Simulation summary

[r2SCAN+rVV10] cubic Mo3Ge(100)/cubic CaO(100) (remark: this method failed a lab check: work of separation): work of separation = 1.63 J/m²
[r2SCAN+rVV10 with HSE06 band edges] GeS2 [P42/nmc], interstitial H atom: unpaired electrons (charge +1) = 0.00, unpaired electrons (charge 0) = 1, unpaired electrons (charge -1) = 0.00
[AM05] CrRuSb2 [Pmc21], collinear uudd ordering: density of states within about 0.4 eV of the Fermi level = 0.728 states/eV per atom, largest spin moment on one atom = 2.472 μB
[r2SCAN+rVV10] I-42m Cu2CdGeSe4(001) on P4mm PbTiO3(100): work of separation = 0.77 J/m², shortest distance across = 1.94 Å, interface dipole = 0.04 eV
[r2SCAN+U] PaNpVO6 [P-31c]: volume = 14 Å³/atom
[r2SCAN + SOC] Cu2InAlTe4 [I-4], electrons (remark: The undoped crystal's own electrons and holes change the coefficient by 10 μV/K or more up to 10¹⁸ per cm³ at 900 K, and the second set's often at heavier doping and lower temperature too. Those values hang on the gap, and on giving electrons and holes the same relaxation time. r2SCAN usually makes a gap too narrow. HSE06 gives these bands a gap of 1.34 eV): Seebeck coefficient at 600 K (doping 1e+18 per cm³) = -507 μV/K, Seebeck coefficient at 600 K (doping 1e+19 per cm³) = -315 μV/K, Seebeck coefficient at 600 K (doping 1e+20 per cm³) = -156 μV/K, Seebeck coefficient at 600 K (doping 1e+21 per cm³) = -63 μV/K
[r2SCAN meta-GGA] Na3Ag2Sn4 [C2/m]: formation energy = -0.2 eV/atom
[r2SCAN+U shifted to the HSE06 gap] Mn8Sr16O29 [P1]: refractive index at 589 nm (at 45° from c) = 2.18, refractive index at 589 nm (at 20° from a) = 2.18, refractive index at 589 nm (another way at 45° from c) = 2.23
[HSE06 hybrid DFT] BiMn2SnO6 [P1]: sizes of the largest moments within atomic spheres (Mn) = 4.15 μB
[r2SCAN meta-GGA] IrNi2CoSc4 [R-3m]: log moment slope with log volume = 2.17, hydrostatic bulk modulus = 120 GPa
[HSE06 hybrid DFT] palmierite-type V2Sr3O8: computed least direct gap = 5.47 eV, computed band gap with spin-orbit coupling = 5.28 eV; vs expt.: optical gap = 3.85 eV (rhombohedral, fundamental absorption boundary, optical absorption)
[r2SCAN meta-GGA] Pd3PtGe4 [Pm]: mean Bader charge (Pd) = -0.34 e, mean Bader charge (Pt) = -0.73 e, mean Bader charge (Ge) = 0.44 e
[r2SCAN+rVV10] Tl3Pu2TiTe6 [C2/m]: electrons per atom (filled shells, Ti 3d) = 2.7, band centre from the valence band top (filled shells, Ti 3d) = -1.84 eV, electrons per atom (filled shells, Te 5s) = 1.7, band centre from the valence band top (filled shells, Te 5s) = -11.09 eV, electrons per atom (filled shells, Te 5p) = 4.4, band centre from the valence band top (filled shells, Te 5p) = -2.60 eV
[HSE06 + SOC] ZnTe, electron carriers: highest power factor over relaxation time (300 K) = 11 ×10¹⁰ W/(m K² s), highest power factor over relaxation time (600 K) = 39 ×10¹⁰ W/(m K² s), highest power factor over relaxation time (900 K) = 85 ×10¹⁰ W/(m K² s)
[r2SCAN+rVV10 with HSE06 band edges] CuAu-I ordered InGaAs2 [P-4m2], Ce on In's site, in the growth that favours it most: formation energy with Fermi level in mid gap = 2.45 eV
[r2SCAN+D4] GaIn3Cd2O8 [R-3m]: computed smallest direct gap = 1.646 eV
[HSE06 hybrid DFT] InAu2SeS2 [Cc] (remark: doubtful: it includes the strain energy of another functional's geometry): formation energy = -0.2 eV/atom
[r2SCAN+D3(BJ)-ATM] Ti4N [Cmmm], As substituting for N, 1 in 6: density of states within about 0.4 eV of the Fermi level = 0.792 states/eV per atom
[DFT (PBEsol)] LiInS2 [P3m1]: lowest optical phonon at the zone centre (negative if imaginary) = 109.3 cm⁻¹, mean electronic relative permittivity = 5.932, long-wavelength refractive index (mean over directions) = 2.436, birefringence (extraordinary less ordinary index) = -0.361; vs expt.: LiInS2 (Pna21): refractive index = 2.3472 (single crystal, at 425 nm, least principal value, as-grown)
[r2SCAN+U+rVV10] TiKCl4 [C2/c]: Curie temperature = 2.4 K, mean field temperature = 7.7 K, Curie Weiss temperature = 7.7 K, magnon bandwidth = 9.4 meV, spin wave stiffness = 6.1 meV Å², exchange stiffness = 0.01 pJ/m
[r2SCAN + SOC] johachidolite AlCaB3O7, p-type carriers: Seebeck coefficient at 600 K (doping 1e+18 per cm³) = 808 μV/K, Seebeck coefficient at 600 K (doping 1e+19 per cm³) = 610 μV/K, Seebeck coefficient at 600 K (doping 1e+20 per cm³) = 412 μV/K, Seebeck coefficient at 600 K (doping 1e+21 per cm³) = 213 μV/K
[HSE06, on the structure from r2SCAN+U, of the electrons alone, at long wavelengths] V5MnO12 [P1]: refractive index = 2.816, birefringence = 0.120
[r2SCAN meta-GGA] LuFe4B [P6/mmm]: net magnetic moment = 1.4 μB/atom; vs expt.: saturation moment per atom = 0.87 μB (CeCo4B type, 4.2 K)
[r2SCAN meta-GGA] Sc6Ge2BiSe3 [C2/m]: quadrupole coupling size (Bi) = 31.4 MHz, highest NQR line (Bi) = 4.96 MHz
[r2SCAN+rVV10 with HSE06 band edges] ScPSe3S [P-1], Cr at the Sc position: zero phonon line (electron capture at charge +1) = 1.72 eV, relaxation energy (electron capture at charge +1) = 0.78 eV, mean phonon energy (electron capture at charge +1) = 21 meV, classical barrier to nonradiative capture (electron capture at charge +1) = 0.29 eV, emission peak if radiative (electron capture at charge +1) = 0.94 eV, emission width at 300 K (electron capture at charge +1) = 0.49 eV
[r2SCAN+rVV10] Fe6C3N2 [R-3m], at a pressure of 2 GPa: volume = 9 Å³/atom
[r2SCAN meta-GGA] Sc4C [P-3m1]: mean Bader charge (C) = -2.30 e
[r2SCAN meta-GGA] Hf3B3C [Cmcm]: interband ε2 (0.5 eV) = 21, interband ε2 (0.75 eV) = 19, interband ε2 (1 eV) = 20, interband ε2 (1.25 eV) = 24, interband ε2 (1.5 eV) = 22, interband ε2 (2 eV) = 17
[r2SCAN+rVV10] Sr2PdAs2 [C2/m]: elastic constant (C44) = 32.8 GPa, elastic constant (C55) = 39.7 GPa, elastic constant (C66) = 25.3 GPa, elastic constant (C15) = -14.7 GPa, elastic constant (C25) = 3.7 GPa, elastic constant (C35) = -8.6 GPa
[r2SCAN shifted to the HSE06 gap] Zn2MgNa2Se4 [C2/m]: computed onset above band gap = 0.32 eV, onset of direct absorption at 10 per μm = 3.91 eV, direct absorption at 589 nm = 0.00 per μm, efficiency of an ideal solar cell 0.5 μm thick by direct absorption = 8.2 %
[r2SCAN meta-GGA] AgHg2InSeS3 [Cm]: formation energy = -0.4 eV/atom
[r2SCAN+rVV10] HgAg2Cl6 [P21/c]: energy above hull = 25 meV/atom, cohesive energy = 2.30 eV/atom, density = 4.76 g/cm³, formation energy with spin-orbit coupling = -0.637 eV/atom